First-principles data

formula; symmetry; functional; remark; result
Sr6Ni5O15; R32; r²SCAN+U; -; "elastic tensor component C11 190 GPa; elastic tensor component C12 69.0 GPa; elastic tensor component C13 64.3 GPa; elastic tensor component C33 290 GPa; elastic tensor component C44 39.9 GPa; elastic tensor component C14 -4.0 GPa"
TaTi5C3; C2/m; DFT-r2SCAN; -; elastic tensor component C46 13.2 GPa
Sr4N2F5; Immm; DFT-r2SCAN; -; "elastic tensor component C44 18.4 GPa; elastic tensor component C55 29.7 GPa; elastic tensor component C66 32.4 GPa"
AuLa4Se2S; P2/m; r²SCAN+rVV10; -; "elastic tensor component C44 42.3 GPa; elastic tensor component C55 42.4 GPa; elastic tensor component C66 32.0 GPa; elastic tensor component C15 -16.5 GPa; elastic tensor component C25 19.9 GPa; elastic tensor component C35 0.6 GPa"
AuNaS4O14; P21/c; DFT-r2SCAN; -; elastic tensor component C46 0.0 GPa
Al4Au3PdSr2; P-4m2; DFT-r2SCAN; -; "elastic tensor component C11 136 GPa; elastic tensor component C12 41.3 GPa; elastic tensor component C13 71.0 GPa; elastic tensor component C33 110 GPa; elastic tensor component C44 31.8 GPa; elastic tensor component C66 20.7 GPa"
GaMg2CuSe4; I-42m; DFT-r2SCAN; -; "elastic tensor component C11 74.3 GPa; elastic tensor component C12 48.7 GPa; elastic tensor component C13 48.3 GPa; elastic tensor component C33 79.2 GPa; elastic tensor component C44 28.9 GPa; elastic tensor component C66 34.0 GPa"
Ru4Mg17Ce2; I-42m; DFT-r2SCAN; -; "elastic tensor component C11 113 GPa; elastic tensor component C12 34.7 GPa; elastic tensor component C13 28.4 GPa; elastic tensor component C33 99.2 GPa; elastic tensor component C44 31.6 GPa; elastic tensor component C66 33.2 GPa"
InGa; Pmmn; DFT-r2SCAN; elastically unstable; "elastic tensor component C11 70.0 GPa; elastic tensor component C12 37.8 GPa; elastic tensor component C13 40.2 GPa; elastic tensor component C22 57.6 GPa; elastic tensor component C23 41.0 GPa; elastic tensor component C33 49.5 GPa"
RuScSbO6; P42nm; DFT-r2SCAN; -; "elastic tensor component C11 270 GPa; elastic tensor component C12 187 GPa; elastic tensor component C13 162 GPa; elastic tensor component C33 416 GPa; elastic tensor component C44 105 GPa; elastic tensor component C66 210 GPa"
In5Ir2Sc4; P2/m; DFT-r2SCAN; -; elastic tensor component C46 4.8 GPa
ScSe; P63/mmc; DFT-r2SCAN; -; "elastic tensor component C11 134 GPa; elastic tensor component C12 41.0 GPa; elastic tensor component C13 72.4 GPa; elastic tensor component C33 158 GPa; elastic tensor component C44 75.5 GPa"